Computed values

Ca<sub>2</sub>Ir<sub>4</sub>ZnSi<sub>3</sub> in P-4m2, no. 115 | SevenNet-l3i5 (machine-learned potential) | cell volume V (10 atoms) 173.3 Å³
Ru<sub>3</sub>Cu<sub>2</sub>Al<sub>5</sub> in P2/m, no. 10 | DFT-HSE06 | conventional cell volume (Z = 1) 131.4 Å³